DFT results

## Mg4NF5 [C2/m]
DFT (r2SCAN) results
elastic constant (C46): 9.3 GPa

## 57R-SiC
DFT (r2SCAN) results
elastic constant (C11): 523 GPa
elastic constant (C12): 111 GPa
elastic constant (C13): 52.0 GPa
elastic constant (C33): 576 GPa
elastic constant (C44): 175 GPa
elastic constant (C14): 2.8 GPa

## zinc blende CuBr
DFT (r2SCAN) results
elastic constant (C11): 58.1 GPa
elastic constant (C12): 45.7 GPa
elastic constant (C44): 16.9 GPa
measured: C11 43.5 GPa, C12 34.9 GPa, C44 14.7 GPa

## La2Fe3 intermetallic [P-3m1]
r2SCAN+rVV10 results
elastic constant (C11): 106 GPa
elastic constant (C12): 61.4 GPa
elastic constant (C13): 20.4 GPa
elastic constant (C33): 18.2 GPa
elastic constant (C44): 15.6 GPa
elastic constant (C14): 1.4 GPa

## SrCa(O2)2 [C2]
DFT (r2SCAN) results
elastic constant (C11): 151 GPa
elastic constant (C12): 67.9 GPa
elastic constant (C13): 74.2 GPa
elastic constant (C22): 121 GPa
elastic constant (C23): 48.0 GPa
elastic constant (C33): 136 GPa

## C20H20N2O8Zn [P-1]
r2SCAN+rVV10 results
elastic constant (C24): -0.4 GPa
elastic constant (C25): -0.2 GPa
elastic constant (C26): -0.9 GPa
elastic constant (C34): 24.7 GPa
elastic constant (C35): -7.1 GPa
elastic constant (C36): -3.1 GPa

## hafnium tantalum carbide HfTa2C3 [Immm]
DFT (r2SCAN) results
elastic constant (C11): 594 GPa
elastic constant (C12): 126 GPa
elastic constant (C13): 204 GPa
elastic constant (C22): 680 GPa
elastic constant (C23): 126 GPa
elastic constant (C33): 595 GPa

## Ge7Si9 [P1]
DFT (r2SCAN) results
elastic constant (C44): 76.6 GPa
elastic constant (C55): 76.6 GPa
elastic constant (C66): 48.5 GPa
elastic constant (C14): 0.1 GPa
elastic constant (C15): 0.0 GPa
elastic constant (C16): 0.0 GPa

## Sc4FeRh5 [P4/mmm]
DFT (r2SCAN) results
elastic constant (C11): 252 GPa
elastic constant (C12): 117 GPa
elastic constant (C13): 105 GPa
elastic constant (C33): 261 GPa
elastic constant (C44): 64.4 GPa
elastic constant (C66): 65.9 GPa

## Ba2PtGa intermetallic [R3m]
r2SCAN+rVV10 results
elastic constant (C11): 42.0 GPa
elastic constant (C12): 25.3 GPa
elastic constant (C13): 3.0 GPa
elastic constant (C33): 20.2 GPa
elastic constant (C44): 1.5 GPa
elastic constant (C14): 0.6 GPa

## tantalum niobium carbide Ta2NbC3 [Immm]
DFT (r2SCAN) results
elastic constant (C11): 619 GPa
elastic constant (C12): 135 GPa
elastic constant (C13): 237 GPa
elastic constant (C22): 728 GPa
elastic constant (C23): 133 GPa
elastic constant (C33): 618 GPa

## gamma-TiCu [P4/nmm]
DFT (r2SCAN) results
elastic constant (C11): 199 GPa
elastic constant (C12): 115 GPa
elastic constant (C13): 116 GPa
elastic constant (C33): 210 GPa
elastic constant (C44): 87.0 GPa
elastic constant (C66): 95.7 GPa